In₂BN₃ (P6₃mc, #186) was studied in r²SCAN, where its cell volume (Z = 2) equals 149.2 Å³. Within LDA, Cu₃RuTi₄ (P4mm, #99) is found to have a cell volume of 108.7 Å³ and a number of formula units Z of 1. CrFeCs₂S₄ (C2/m, #12) was studied in r2SCAN+rVV10, where its cell volume (Z = 4) equals 916.8 Å³. Within PBE, Sn₂CSi₅ (Cmm2, #35) is found to have a cell volume of 334.7 Å³ and a number of formula units Z of 2. In₃Cd₈MgAg₄Se₁₅I (Pm, #6) was studied in HSEsol, where its cell volume (Z = 1) equals 892.5 Å³. SnGaYMgN₄ (Pm, #6) was studied in PBEsol, where its cell volume (8 atoms) equals 113.3 Å³ and its volume per atom equals 14.16 Å³. Within r2SCAN+U, Co₄SrBa₃O₁₂ (Pmm2, #25) is found to have a cell volume of 258.6 Å³, a number of formula units Z of 1 and a volume per atom of 12.93 Å³. Within r2SCAN+rVV10, C₁₅H₁₄FNO₂ (C2, #5) is found to have a cell volume of 1201 Å³ and a number of atoms in the cell of 132. NiTiSrAs₂ (I-4m2, #119) was studied in r2SCAN+rVV10, where its cell volume equals 200.2 Å³ and its number of atoms in the cell equals 10. simple cubic Sb was studied in PBEsol, where its cell volume equals 28.87 Å³ and its number of atoms in the cell equals 1. CuGdYO₄ (Cmcm, #63) was studied in PBEsol, where its cell volume (Z = 4) equals 344.0 Å³. omega-Ti was studied in PET-OMat-S (machine-learned potential), where its cell volume (3 atoms) equals 51.43 Å³ and its volume per atom equals 17.14 Å³. NiCoBi₂O₆ (P4mm, #99) was studied in rev-vdW-DF2, where its cell volume equals 116.1 Å³ and its number of formula units Z equals 1. VMg₄O₅ (I4/m, #87) was studied in r2SCANh, where its cell volume (Z = 2) equals 187.8 Å³. Within PET-OMat-S (machine-learned potential), Ni₅AuPt₄ (P4/mmm, #123) is found to have a cell volume of 135.1 Å³ and a number of atoms in the cell of 10. PtRh₂Mo₃ (P3m1, #156) was studied in LDA, where its cell volume (6 atoms) equals 86.69 Å³. Within PBE, HfGeO4 (Pmn21) is found to have a cell volume of 134.7 Å³ and a number of formula units Z of 2. Ga3PAs2 (P3m1) was studied in PBE+D3, where its cell volume equals 134.8 Å³ and its number of atoms in the cell equals 6. Within r²SCAN, Pt₂PdAgO₆ (Cmmm, #65) is found to have a cell volume of 233.0 Å³ and a number of formula units Z of 2. Within r²SCAN, VTiGe₄ (F222, #22) is found to have a cell volume (24 atoms) of 363.0 Å³. Within r²SCAN, Be₄MgSe₅ (I-4, #82) is found to have a cell volume of 376.0 Å³ and a number of formula units Z of 2. Bi₄MgBa₂Li₃ (P-4m2, #115) was studied in r2SCAN+rVV10, where its cell volume (Z = 1) equals 284.6 Å³. Within r2SCAN+U, CoNi₂MgO₆ (R3, #146) is found to have a cell volume (hexagonal axes) of 276.6 Å³ and a number of formula units Z of 3. Within LDA, Mg₆S₃SeTe₂ (Pmm2, #25) is found to have a cell volume of 314.3 Å³ and a number of atoms in the cell of 12. Al₂NP (Pmn2₁, #31) was studied in LDA, where its cell volume (Z = 2) equals 114.2 Å³ and its volume per atom equals 14.28 Å³. PtCsO₃ (P6₃/mmc, #194) was studied in r²SCAN, where its cell volume (10 atoms) equals 188.9 Å³. SnY₄GeSe₂ (P2/m, #10) was studied in PBEsol, where its cell volume equals 200.3 Å³ and its number of formula units Z equals 1. NbPbSe₂ (P-6m2, #187) was studied in r2SCAN+rVV10, where its cell volume equals 91.44 Å³ and its number of atoms in the cell equals 4. CuCo₂Hf₄ (R-3m, #166) was studied in MACE-MPA-0 (machine-learned potential), where its cell volume (hexagonal axes) equals 371.6 Å³ and its number of atoms in the cell equals 21. Within r²SCAN, HgPtMg₂ (Fm-3m, #225) is found to have a cell volume of 279.8 Å³ and a number of atoms in the cell of 16. Within r²SCAN, BaMgPd2 (Pmmn) is found to have a cell volume of 201.8 Å³ and a number of formula units Z of 2. HgGeTe (P3m1) was studied in rVV10, where its cell volume equals 90.45 Å³, its number of atoms in the cell equals 3 and its volume per atom equals 30.15 Å³.